DFT results

formula	space group	functional	Sommerfeld parameter γ [mJ/(mol K²)]
molybdenum platinum sulfide (Mo2PtS6)	No. 164	PBEsol+DMFT	5.463